Calculated properties

Task: estimate the HSE06 hybrid DFT result for the (0 1 1) facet of GaCuSeS (space group I2₁2₁2₁) (Cu-terminated, with Se beneath, from the bulk band edges).
Answer: surface electron affinity 3.92 eV

Task: estimate the r2SCAN+U result for the (10-14) surface of Ba2NiTeO6 (space group R-3m) (ending in half a plane of Ba over O, from the bulk band edges).
Answer: surface electron affinity 1.37 eV

Task: estimate the r2SCAN+rVV10 result for the (100) surface of Sb2AsSe2 (space group C2/m) (ending in Se over Sb and As, from the bulk band edges).
Answer: surface electron affinity 4.84 eV

Q: What does r2SCAN+D3(BJ) give for a nanosheet of Hf₃S₄Se₂ (space group P31m) (4 layers) (remark: doubtful)?
A: The surface electron affinity is 5.03 eV.

Q: What does r2SCAN meta-GGA give for the (001) surface of BiNbO4 (space group P-1) (ending in O over Bi, from the bulk band edges)?
A: The surface electron affinity is 3.83 eV.

Q: What does HSE06 hybrid DFT give for the (1 0 1̄) facet of C₈H₄O₄Sn (space group C2) (O-terminated, with HO beneath, from the bulk band edges)?
A: The surface electron affinity is 3.44 eV.

Task: estimate the r2SCAN meta-GGA result for the (010) surface of P2O5 (space group Fdd2) (ending in half a plane of O over O and P, from the bulk band edges).
Answer: surface electron affinity 3.96 eV

Q: What does TM give for the (112̄0) facet of Ba₄N₂HBr (space group R3̄m) (6.0 Å film)?
A: The surface electron affinity is 1.61 eV.